DFT results

MACE-MPA-0 (machine-learned potential) predicts that Mo2IrNi (Cmmm) has a volume of the unit cell (8 atoms) of 113.1 Å³ and a volume per atom of 14.13 Å³.